Q: What does DFT (r2SCAN) give for CrCs₂F₂I₄ (I4/mmm, tetragonal)?
A: The unit-cell volume (18 atoms) is 686.1 Å³.

Task: estimate the DFT (r2SCAN) result for N₁₁Ta₄Zr₄ (P-1, triclinic).
Answer: unit-cell volume (Z = 1) 261.4 Å³